Calculated properties

Formula, Space group, Functional, σ_abs/V for a small spherical nanoparticle in water at λ = 400–700 nm [μm²/μm³], σ_abs/V for a small spherical nanoparticle in water at λ = 700–1350 nm [μm²/μm³]
LaY₅Al₆, No. 71, r2SCAN, 12, 2.9